Simulation summary

Calculations on tetragonal LaAuCuGa2 [P4/nmm] (-0.5% biaxial strain in the (001) plane) with OFR2 yield a mean density of states in a window of roughly ±0.2 eV centred on E_F of 0.568 states/eV per atom. Calculations on triclinic Rb4SnO4 [P-1] (at 300 K) with r²SCAN yield a phonon thermal conductivity along the a axis of 0.90 W/(m K), a lattice thermal conductivity κ_l in the b direction of 0.73 W/(m K) and a lattice thermal conductivity along the c axis of 0.81 W/(m K). Calculations on a Hg antisite on the S site in rhombohedral Mg4HgS5 [R3m] (site 3a at 0 0 0.95, in the growth that favours it most) with r2SCAN with HSE06 band edges (remark: further charges may be stable) yield an E_form (E_F at midgap) of 1.81 eV. Calculations on CmHCl2 [R3m] with r2SCAN+rVV10 yield a total moment μ_tot of 0.00 μB per formula unit. With r2SCAN+rVV10 with HSE06 band edges, we obtain for P4/nmm LaOBr(001) on P-4m2 InGaP2(100) [zincblende (110)] a VBO (LaOBr relative to InGaP2) of -2.52 eV and a CBO (LaOBr relative to InGaP2) of 0.729 eV. Calculations on trigonal Bi3Te2S [P-3m1] with r2SCAN + SOC (remark: The undoped crystal's own electrons and holes change the coefficient by 10 μV/K or more up to 10¹⁹ per cm³ at 300 K, up to 10²⁰ at 600 K and up to 10²⁰ at 900 K, and the second set's often at heavier doping and lower temperature too. Those values hang on the gap, and on giving electrons and holes the same relaxation time. r2SCAN usually makes a gap too narrow. HSE06 gives these bands a gap of 0.04 eV) yield a thermoelectric power of the undoped crystal at 300 K with density-of-states scattering of 94 μV/K and a thermoelectric power of the undoped crystal at 600 K with density-of-states scattering of 48 μV/K. Calculations on rhombohedral Sr3NiPtO6 [R-3c] with r2SCAN+U yield a % change in a per 1% change in cell volume of 0.36 and a percent change in lattice parameter c per 1% change in volume of 0.28. With r²SCAN, we obtain for tetragonal CsMg4As3 [P4/mmm] an elastic Debye temperature θ_D of 264.6 K. Calculations on CaPt2In7 [I4/mmm] with r²SCAN yield a density of states at the Fermi level of 0.46 per eV per atom. Calculations on monoclinic CsThS2F [P2_1/m] with r2SCAN+rVV10 yield a shear modulus of 9.8 GPa, an E of 26.4 GPa, a Poisson's ratio of 0.34, a crystal density of 4.81 g/cm³, a bulk modulus of 26.0 GPa and a universal anisotropy index (5G_V/G_R + K_V/K_R − 6) of 5.2. Calculations on MnP-type PtGe (011) [Pnma] (sites: 2) with the study of adsorption in the RPA (on RPBE's orbitals and structures) yield an E_top − E_other for CO (RPA, most favorable other site) of -0.58 eV. Calculations on tetragonal YPt2Si2 [P4/nmm] with r²SCAN yield a real part of the dielectric function at 633 nm of -2.2 and an imaginary part of the dielectric constant at a wavelength of 633 nm of 10. Calculations on electrons in the conduction band of rhombohedral GaAlSb2 [R3m] with r2SCAN + SOC (remark: The undoped crystal's own electrons and holes change the coefficient by 10 μV/K or more up to 10¹⁸ per cm³ at 900 K, and the second set's often at heavier doping and lower temperature too. Those values hang on the gap, and on giving electrons and holes the same relaxation time. r2SCAN usually makes a gap too narrow. HSE06 gives these bands a gap of 0.81 eV) yield an absolute Seebeck coefficient S(T = 900 K) at doping level N = 1e+18 cm⁻³ of -326 μV/K, an absolute Seebeck coefficient S(T = 900 K) at doping level N = 1e+19 cm⁻³ of -289 μV/K and an absolute Seebeck coefficient S(T = 900 K) at doping level N = 1e+20 cm⁻³ of -182 μV/K. With r2SCAN+rVV10 with HSE06 band edges, we obtain for the Ca self-interstitial in tetragonal SrCaSe2 [P4/nmm] (in the growth that favours it most) (remark: further charges may be stable) a defect formation energy at the valence band maximum (q = +2) of -1.90 eV and a defect formation energy at the valence band maximum (q = +1) of 1.03 eV. Calculations on the (101) surface of D022 VPd3 [I4/mmm] (ending in half a plane of Pd over Pd and V) with r²SCAN yield a local magnetic moment of the topmost V atoms of 1.86 Bohr magnetons. Calculations on a Co antisite on the Y site in monoclinic YCo3O6 [C2/m] (in equilibrium with the phases into which the crystal would decompose) with r2SCAN with HSE06 band edges (remark: further charges may be stable) yield a defect formation energy at the valence band maximum (q = +1) of 2.56 eV, a defect formation energy at the valence band maximum (q = -1) of 3.48 eV and a defect formation energy at the valence band maximum (q = -2) of 7.20 eV.